DFT results

Formula; Space group; Functional; Remark; Total magnetic moment per formula unit [Bohr magnetons]
Ta4Ni4Ir5; I4/m; r2SCAN meta-GGA; -; 1.37
FeRu; R-3m; DFT (PBEsol); "not the ground state; doubtful"; 1.84
zinc phosphorus triselenide; P-31m; rev-vdW-DF2; -; 0.00
KLi2Zr3Rh2Pt2Bi3Te2; P-4m2; r2SCAN+rVV10; -; 0.00
common salt; -; HSE06 hybrid DFT; -; 0.00
CaRh2ZnP; P4/nmm; r2SCAN meta-GGA; -; 0.00
K2CeScSe4; P2/m; r2SCAN+rVV10; -; 1.00
Ca2RuH6; Fm-3m; r2SCAN meta-GGA; -; 0.00
Cd6SnSe4S4; P-42m; r2SCAN+rVV10; -; 0.00
Nb2Rh6B; I4/mmm; r2SCAN meta-GGA; -; 0.00
lanthanum orthotantalate; I41/a; r2SCAN meta-GGA; -; 0.00
VSnSe4; C2/m; HSE06 hybrid DFT; other calculations of this phase find no net moment; 1.57
K4BeAs2; R-3m; HSE06+D3; -; 0.00
MnCuSb; F-43m; r2SCAN meta-GGA; -; 0.00
Cs2Na4Ni2O5; P42/mnm; PBE+U; -; 0.00
Eu2MgB2O6; R-3m; PBE+U; another spin order may be lower; 14.00
CaPt4Be4; P42/n; r2SCAN meta-GGA; -; 0.00
GaGe2P; I-42d; r2SCAN meta-GGA; -; 0.00
Mn3Pt; Pm-3m; HSEsol; doubtful: the result may owe much to the strain of another method's geometry; 11.74
Zr2TiN4; Fd-3m; r2SCAN meta-GGA; -; 0.00
MgZrSe3; R3c; r2SCAN+rVV10; -; 0.00
Cs3Au4; Immm; r2SCAN meta-GGA; -; 0.00
SbAsP2Se6; Cm; vdW-DF-cx; -; 0.00
Cs3FeAuO4; C2/c; r2SCAN meta-GGA; -; 0.00
α-VO(TeO3); -; r2SCAN+U; -; 1.00
Cs2Sc7CCl18; R-3; r2SCAN+rVV10; -; 1.00
Cs3Ga2AlTe6; I4/mcm; r2SCAN+rVV10; -; 0.00
NaTlO; P63mc; r2SCAN meta-GGA; -; 0.00
LiCaZnSiC6; Cm; r2SCAN meta-GGA; -; 0.00
Sr3Al2Si3; P-62m; r2SCAN meta-GGA; -; 0.00
K3Al12O4N10; P-42m; r2SCAN meta-GGA; -; 0.00
UP2O7; P1; r2SCAN+U; -; 1.0